Hf$_4$N$_6$Y [Cmcm], (130) surface plane; PET-MAD, on structures that it relaxed and DFT didn't (remark: on (130), O next to Y, H to N); MLIP energy of adjacent coadsorbed H$_2$O fragments (MLIP-relaxed structures): -1.62 eV
Ir$_2$Ni [P$\bar{3}$m1]; r²SCAN; net magnetization: 0.00 μ_B/atom
MoNb$_3$ [P4/mmm], $\mathrm{Vac_{Nb}}^{0}$ defect (next to 4 Mo and 4 Nb), 32-atom cell, Mo-rich; PBEsol; ΔE$_f$: 3.56 eV
SmMo6S8 [R-3]; r²SCAN; elastic stiffness constant C$_{11}$: 133 GPa; elastic stiffness constant C$_{12}$: 53.0 GPa; elastic stiffness constant C$_{13}$: 66.7 GPa; elastic stiffness constant C$_{33}$: 249 GPa; elastic stiffness constant C$_{44}$: 55.8 GPa; elastic stiffness constant C$_{14}$: 14.4 GPa
AsCd$_2$P$_3$Sn$_2$ [C2]; r2SCAN+rVV10; average on-site force constant of Cd: 93 N/m; average on-site force constant of Sn: 180 N/m; average on-site force constant of As: 153 N/m; average on-site force constant of P: 158 N/m
GeRb$_2$Se$_3$ [C2/m]; r2SCAN+rVV10 (remark: elastically unstable); elastic stiffness constant C$_{46}$: -2.4 GPa
TbZn (110) on Bi$_2$Se$_3$ (0001); r2SCAN+rVV10 (remark: this method failed a lab check: work of separation); work of interfacial separation: 2.01 J m⁻²
Co$_3$GeSi$_2$ [P6/mmm]; r²SCAN; unscreened Drude plasma frequency ħω_p: 5.26 eV; lowest unscreened intraband plasma energy over electric-field directions: 2.38 eV; lowest plasmon energy: 21.05 eV; Q$_{LSP}$ (−ε′/ε″) at 633 nm: 0.14; solar absorptance at zero transmittance: 43 %; VLT (10 nm film): 35 %
Ag$_8$Ba$_2$Cd$_6$Pt$_3$ [R$\bar{3}$m], (0001) surface plane; r²SCAN; γ$_{surf}$: 0.83 J m⁻²
C$_{30}$H$_{24}$CdN$_4$O$_8$ [P$\bar{1}$]; r2SCAN+rVV10; hole band mass in a direction inclined at 2° to [100]: 25 m_e
AlB$_5$N$_4$P$_2$ [R3], +0.5% biaxial strain in the (0001) plane; GFN1-xTB (tight binding); mean atomic volume: 9.2 A^3/atom
Rb$_2$S$_5$Th$_2$ [Cmce], at 300 K; r2SCAN+rVV10; median heat-carrier MFP: 30 nm; median v$_g$ of heat-carrying phonons: 2.2 km s⁻¹; median lifetime of heat-carrying phonons: 13 ps